Calculated properties

Q: What does ensemble Monte Carlo (on r²SCAN's valleys corrected by HSE06) give for orthorhombic ordered Mg0.5Zn0.5S in Pmn21, no. 31?
A: The mean velocity of electrons over their first 50 nm at 100 kV/cm is 1.57 10⁷ cm/s and the drift velocity of electrons at 100 kV/cm is 1.75 10⁷ cm/s.